Simulation summary

When ScTiCo (P4/nmm) is calculated with r²SCAN, the energy of formation is -0.13 eV per atom.
When MgGa2Ge (P4/mmm) is calculated with HSE (remark: doubtful: it includes the strain energy of another functional's geometry), the energy of formation is 0.01 eV per atom.
We ran r²SCAN on GdSiS3 (R-3) and found that its energy of formation is -1.45 eV per atom.
We ran MACE-MPA-0 (machine-learned potential) on Cs4RbAgO2Te (P4/mmm) and found that its energy of formation is -1.02 eV per atom.
We ran RPA@r²SCAN on Rb2HCl (P4/mmm) (remark: doubtful: it includes the strain energy of another functional's geometry) and found that its energy of formation is -1.23 eV per atom.
We ran r²SCAN on La2Sc3Pt4 (P21/c) and found that its energy of formation is -1.22 eV per atom.
We ran HSEsol on wurtzite-stannite Cu2CdGeS4 (Pmn21) and found that its energy of formation is -0.55 eV per atom.
When SrPbZn2Cl8 (I-4) is calculated with PET-OMat-S (machine-learned potential), the energy of formation is -1.66 eV per atom.
When C12H17N4O6P (Pmn21) is calculated with r²SCAN+rVV10, the energy of formation is -0.47 eV per atom.
When In13Ga14Sn2P27 (Pm) is calculated with r²SCANh, the energy of formation is -0.40 eV per atom.
We ran PET-OMat-S+D3(BJ) (machine-learned potential) on K2CdCl2Br2 (I4/mmm) and found that its energy of formation is -1.73 eV per atom.
When V3AuC2 (P2/m) is calculated with r²SCAN, the energy of formation is -0.49 eV per atom.
When Cr5Rh6Zn (Immm) is calculated with r²SCAN, the energy of formation is -0.18 eV per atom.
When Hf2Co2Si (Cmmm) is calculated with r²SCAN, the energy of formation is -0.39 eV per atom.
We ran SCAN+rVV10 on Ru4Zn3Sn (I4/mmm) and found that its energy of formation is 0.10 eV per atom.
We ran PET-OMAD-S (machine-learned potential) on Al5As4Sb (Imm2) and found that its energy of formation is -0.36 eV per atom.